Calculated properties

Within MACE-MPA-0+D3(BJ) (machine-learned potential), NaNbWO6 (Imma) is found to have a unit cell volume (Z = 4) of 567.4 Å³.

Within DFT-r2SCAN, Sn2CdPb2S5 (R-3m) is found to have a unit cell volume (hexagonal axes, 30 atoms) of 735.6 Å³.